DFT results

Compound	Symmetry	Method	Remark	Result
BaHo3(OH)10F·H2O	#1	DFT (r2SCAN)	-	unit cell volume 263.2 Å³; number of atoms in the cell 28; volume per atom 9.400 Å³
Pt3SeS5	#146	HSE06+D3(BJ)	doubtful: it relaxed to a cell whose proportions differ from the given one's by over 8%	unit cell volume (hexagonal axes, 27 atoms) 467.8 Å³